{"compound": "rock-salt LuBi", "space_group": "Fm-3m", "method": "r2SCAN+rVV10", "band centre from the Fermi level (filled shells, Bi 6p) [eV]": -2.62}
{"compound": "Y6SnBi2Te3", "space_group": "C2/m", "method": "r2SCAN+rVV10", "band centre from the Fermi level (filled shells, Te 5p) [eV]": -4.37}